Computed values

Meep, on r2SCAN+rVV10 with the gap of HSE06 gives Cs1 Mn1 Rb1 Te4 Zn2 (Ima2) a wire-grid polarizer extinction ratio at 248 nm of 49.9 dB and a wire-grid polarizer transmittance at 248 nm of 41 %.
Meep, on r2SCAN gives Co2 Fe1 Ti1 (Fm-3m) a wire-grid polarizer extinction ratio at 248 nm of 24.5 dB and a wire-grid polarizer transmittance at 248 nm of 57 %.
Meep, on r2SCAN with the gap of HSE06 predicts that Ba2 Ga1 Li1 P2 Se1 (I-4m2) has a wire-grid polarizer extinction ratio at 248 nm of 43.4 dB and a wire-grid polarizer transmittance at 248 nm of 40 %.
Meep, on r2SCAN gives Al4 C5 Hf2 (R-3m) a wire-grid polarizer extinction ratio at 248 nm of 41.0 dB and a wire-grid polarizer transmittance at 248 nm of 38 %.